DFT results

formula  space group  method  remark  magnetic moment per formula unit [μB]
MnAl2Pd9  P-3m1  LDA  another spin order may be lower  3.99
FeCo4Pt6Zn  Pmm2, No. 25  HSEsol  another spin order may be lower  13.90